Simulation summary

When Na5InO4 (Pmmn) is calculated with r2SCAN meta-GGA, the ΔH_f is -1.56 eV/atom. Experimentally, Fe2B (I4/mcm) has a formation enthalpy of -71.2 kJ/mol, or -0.246 eV/atom (tetragonal). When Fe2B (I4/mcm) is calculated with RPA@PBEsol (remark: doubtful: it includes the strain energy of another functional's geometry), the ΔH_f is -0.23 eV/atom. When CaPd3B (P4mm) is calculated with optPBE-vdW, the ΔH_f is -0.57 eV/atom. When CsLiPu2S4 (Cmcm) is calculated with r2SCAN+rVV10, the ΔH_f is -1.94 eV/atom.